Calculated properties

* Pb3ZrTi2O9 (Cm), holes: HSE06+SOC Seebeck coefficient (1e+18 cm⁻³ doping, 600 K) 581 uV/K, Seebeck coefficient (1e+19 cm⁻³ doping, 600 K) 383 uV/K, Seebeck coefficient (1e+20 cm⁻³ doping, 600 K) 194 uV/K, Seebeck coefficient (1e+21 cm⁻³ doping, 600 K) 52 uV/K
* BaWTeO5F2 (P21/c), F vacancy, site 4e at 0.42 0.03 0.6, in the growth that favours it most: r2SCAN with HSE06 band edges (remark: further charges may be stable) energy of defect formation with the Fermi level at the gap centre 0.57 eV
* orthorhombic Ag2GeTeS2 (No. 44), mobile holes (h⁺): r2SCAN+SOC (remark: The undoped crystal's own electrons and holes change the coefficient by 10 μV/K or more up to 10¹⁸ per cm³ at 600 K and up to 10¹⁹ at 900 K, and the second set's often at heavier doping and lower temperature too. Those values, of which some even have their sign reversed, hang on the gap, and on giving electrons and holes the same relaxation time. r2SCAN usually makes a gap too narrow. HSE06 gives these bands a gap of 0.97 eV) highest power factor normalised by the relaxation time at 300 K 6.6 ×10¹⁰ W/(m K² s), highest power factor normalised by the relaxation time at 600 K 15 ×10¹⁰ W/(m K² s), highest power factor normalised by the relaxation time at 900 K 24 ×10¹⁰ W/(m K² s)
* MgCdZn2O4 (P-42m): HLE17 computed minimum vertical band gap 2.236 eV
* triclinic C20H28Cl2CoN8O12 (No. 2): r2SCAN+rVV10 principal component of the electric field gradient at the cobalt site -13.4 ×10²¹ V/m², η of the EFG at Co 0.74, absolute value of the nuclear quadrupole coupling constant of cobalt 136 MHz, highest ν_NQR(Co) 27.4 MHz, principal component of the electric field gradient at the chlorine site 0.65 ×10²¹ V/m², η of the EFG at Cl 0.84
* orthorhombic OsSi2 (No. 64), start: r²SCAN: GW (G0W0@r2SCAN) computed bandgap 1.26 eV; vs measured: band gap 1.4 eV (orthorhombic)
* orthorhombic MgZn2SSe2 (No. 44): HSE12 computed minimum vertical band gap 3.178 eV
* trigonal SrAg2Te2 (No. 164): rSCAN volume 29.4 Å3/atom
* monoclinic LiRaVF6 (No. 5): r2SCAN+U magnetization 0.17 T
* SrZnAsxSb1−xF (x = 0.233) (No. 129), random solid solution: DFT (r2SCAN) average Zn–As nearest-neighbor distance 2.57 angstrom, average Zn–Sb nearest-neighbor distance 2.72 angstrom
* rhombohedral CaSc2ZrO6 (No. 146), at 2.5 GPa: DFT (r2SCAN) softest optical mode frequency at q = 0 (negative if unstable) 180.7 cm-1, ⟨ε∞⟩ 4.181, polarization-averaged long-wavelength refractive index 2.045, ne − no -0.069
* hexagonal Ti2RhPtAl2 (No. 187): DFT (r2SCAN) ΔHf -0.90 eV atom⁻¹
* tetragonal TlInTe2 (No. 140): r2SCAN+rVV10 Tl RMS displacement per axis at 298 K 0.202 angstrom, In RMS displacement per axis at 298 K 0.137 angstrom, Te RMS displacement per axis at 298 K 0.131 angstrom
* tetragonal Y2ZrIn3 (No. 123): DFT (r2SCAN) ε1 at 633 nm 3.7, imaginary part of the dielectric function at 633 nm 19
* β-BiB3O6: DFT (r2SCAN) principal component of the electric field gradient at the bismuth site -35.2 ×10²¹ V/m², η of the EFG at Bi 0.29, absolute value of the nuclear quadrupole coupling constant of bismuth 359 MHz, highest ν_NQR(Bi) 59.5 MHz
* tetragonal Hg2Cd2ZnTe5 (No. 119), Te vacancy defect (Vac_Te), growth environment most conducive to this defect, lattice site 2c (0, 0.5, 0.25): r2SCAN+rVV10 with HSE06 band edges (remark: further charges may be stable) defect formation energy at the valence band maximum (q = +2) 0.52 eV, defect formation energy at the valence band maximum (q = 0) 1.18 eV, defect formation energy at the valence band maximum (q = -1) 2.16 eV, defect formation energy at the valence band maximum (q = -2) 2.96 eV, defect formation energy at the valence band maximum (q = -3) 4.54 eV
* monoclinic Cm(OH)2Cl (No. 11): DFT (r2SCAN) electron density-of-states effective mass 30 m_0, NC (300 K) 4.1e+21 cm⁻³, energy difference from the first conduction band to the next with the same spin 0.00 eV, hole effective mass 11 m_0, effective hole mass for density of states calculations 10 m_0, valence band effective density of states Nv at 300 K 7.9e+20 cm⁻³
* tetragonal CaLaMg2Ni (No. 123): DFT (r2SCAN) density of states at the Fermi energy 0.51 per eV per atom
* tetragonal Sc2NiAl (No. 123): hybrid DFT (HSE06) ΔHf -0.52 eV atom⁻¹
* BAs(110) covered by Mo: r2SCAN with HSE06 band edges (remark: this method failed a lab check: a barrier's change between two contacts on one III–V crystal; this method failed a lab check: a barrier's change between two nitrides or other such compounds on Si or Ge) ΦBn 1.37 eV, ΦBp 0.395 eV
* orthorhombic La3AlO (No. 63): r2SCAN+rVV10 d(log moment)/d(log volume) 11.4, K 56.4 GPa
* rhombohedral Ba3MnUS6 (No. 167): r2SCAN+rVV10 B0 56 GPa
* Co2TaGa (Fm-3m): DFT (r2SCAN) density of states at the Fermi energy 0.18 per eV per atom
* hexagonal Gd3Pt2AuIn3 (No. 189): DFT-PBEsol B0 102 GPa
* monoclinic CuAgHfP2 (No. 8): DFT (LDA) N(E) within ~0.4 eV of EF 0.153 states/eV per atom
* tetragonal GaCrMoO6 (No. 102): r2SCAN+U site-averaged Cr spin moment (incl. induced contributions) 3 Bohr magnetons
* I4/mcm Ni2B(110)/Pnma NiGe(001) junction: r2SCAN+rVV10 work per unit area to separate the interface into two free surfaces 3.62 J m-2, minimum interfacial distance 2.27 angstrom, work function of Ni2B minus that of NiGe 0.18 eV
* Cs3Pr2PmS6 (C2/m), Pr vacancy: r2SCAN+rVV10 with HSE06 band edges (remark: further charges may be stable; 4f levels left out) (−2/−3) level relative to the valence band maximum 1.49 eV, (−2/−3) level's depth below the conduction band minimum 1.51 eV
* monoclinic YbYAgS3 (No. 12): DFT (r2SCAN) plasma frequency 0.82 eV, vF,rms 1.28 ×10⁵ m/s, ρ0λ product 216 ×10⁻¹⁶ Ω m², smallest intraband plasma frequency 0.53 eV, largest principal plasma frequency 0.94 eV, resistivity–mean free path product along the best axis 176 ×10⁻¹⁶ Ω m²
* monoclinic Cu2Se (No. 12): r2SCAN+rVV10 B0 49 GPa
* monoclinic Ba2DyAg5S6 (No. 12): hybrid DFT (HSE06) (remark: 4f levels left out) computed bandgap 2.22 eV
* Ni2GeSi (P21/m), dilute Ag solute: DFT (r2SCAN) (remark: it replaces Ge) solution energy at the solubility limit 1.18 eV, volume change 3.0 Å³ per solute atom